1. InGeSbO6 (space group P42nm), temperature: 300, bands: hse06, carriers: holes, doping: 19: phonons at Γ and the response to a field (r2SCAN) AMSET input static dielectric constant ε0 12.6, polar phonon effective energy ħω_eff 69 meV
2. ZnBe4S5 (space group Cm), temperature: 300, bands: hse06, carriers: holes, doping: 19: phonons at Γ and the response to a field (r2SCAN) AMSET input static dielectric constant ε0 7.5, polar phonon effective energy ħω_eff 62 meV
3. Li2CoRhS4 (space group P2/m), temperature: 300, bands: hse06, carriers: holes, doping: 19: phonons at Γ and the response to a field (r2SCAN) AMSET input static dielectric constant ε0 16.2, polar phonon effective energy ħω_eff 42 meV
4. RbK2P (space group Fm-3m), temperature: 600, carriers: holes, doping: 21: phonons at Γ and the response to a field (r2SCAN+rVV10) AMSET input static dielectric constant ε0 14.4, polar phonon effective energy ħω_eff 22 meV
5. NaScTe2 (space group R-3m), temperature: 600, bands: hse06, carriers: electrons, doping: 19: phonons at Γ and the response to a field (r2SCAN+rVV10) AMSET input static dielectric constant ε0 16.2, polar phonon effective energy ħω_eff 28 meV
6. LiBiS2 (space group R-3m), temperature: 300, bands: hse06, carriers: holes, doping: 19: phonons at Γ and the response to a field (r2SCAN) AMSET input static dielectric constant ε0 180.8, polar phonon effective energy ħω_eff 37 meV
7. NaInS2 (space group R-3m), temperature: 300, bands: hse06, carriers: holes, doping: 19: phonons at Γ and the response to a field (r2SCAN) AMSET input static dielectric constant ε0 13.7, polar phonon effective energy ħω_eff 37 meV
8. o-silicon diphosphide (space group Pnma), temperature: 300, bands: hse06, carriers: holes, doping: 19: phonons at Γ and the response to a field (r2SCAN) AMSET input static dielectric constant ε0 8.5, polar phonon effective energy ħω_eff 52 meV
9. CuAlI4 (space group I-4), temperature: 300, bands: hse06, carriers: holes, doping: 19: phonons at Γ and the response to a field (r2SCAN+rVV10) AMSET input static dielectric constant ε0 5.4, polar phonon effective energy ħω_eff 22 meV